Simulation summary

YAB (YAl<sub>3</sub>(BO<sub>3</sub>)<sub>4</sub>) (space group R32) by HSEsol => Θ<sub>D</sub> 788 K; vs observed: Debye temperature 820 K (calorimetric, approximate, from specific heat at 1.5-25 K)
Al1 Pd1 Ti1 (space group P6<sub>3</sub>/mmc) by r2SCAN (remark: metallic, and in good metals electrons carry most of the heat) => Θ<sub>D</sub> 363 K, minimum lattice thermal conductivity κ<sub>min</sub> 0.99 W/m·K